At the PET-OMat-S (machine-learned potential) level, Sc5AlN6 in C2/m shows a volume of the conventional unit cell (Z = 2) of 265.8 Å³ and a volume per atom of 11.08 Å³. According to HSE06, TaMo₇ in #123 has a volume of the conventional unit cell of 125.4 Å³ and a number of atoms in the cell of 8.